First-principles data

r2SCAN run on Ca2RhAg [Fm-3m] (remark: metallic, and in good metals electrons carry most of the heat) finished: B/G = 2.50, longitudinal acoustic velocity = 4.04 km s⁻¹, vt = 2.06 km s⁻¹, average elastic wave velocity vm = 2.31 km s⁻¹, TD = 246 K, minimum phonon thermal conductivity = 0.58 W/mK
r2SCAN+U run on Li8Mn2Pa2O11 [P1] finished: B/G = 1.84, longitudinal acoustic velocity = 4.93 km s⁻¹, vt = 2.76 km s⁻¹, average elastic wave velocity vm = 3.08 km s⁻¹, TD = 410 K, minimum phonon thermal conductivity = 1.2 W/mK